Formula & Space group & Theory & Result \\
\hline
HfGeO4 & I41md & r2SCAN & unit cell volume (Z = 4) 263.6 Å³ \\
monoclinic V$_2$TaCN$_2$ & Cm & PBEsol & unit-cell volume 112.8 Å³; number of formula units Z 2 \\
Mn5B2Ge & I4/mcm & PBEsol & unit cell volume 317.7 Å³; number of formula units Z 4 \\
tetragonal MnCu$_{16}$Ba$_7$O$_{16}$ & I-42m & r2SCANh & unit-cell volume 1262 Å³; number of formula units Z 2; volume per atom 15.78 Å³ \\
In4As3P & P-43m & PBE & volume of the unit cell 230.3 Å³; number of formula units Z 1 \\
hcp Ag & P63/mmc & MS2 & volume of the conventional unit cell 33.53 Å³; number of atoms in the cell 2 \\
C14 Laves phase Cr$_2$Ti & - & r2SCAN & cell volume (Z = 4) 158.9 Å³ \\
rhombohedral CoLa$_2$CaO$_6$ & R-3 & r2SCAN+rVV10 & volume of the unit cell (hexagonal axes) 378.6 Å³; number of atoms in the cell 30 \\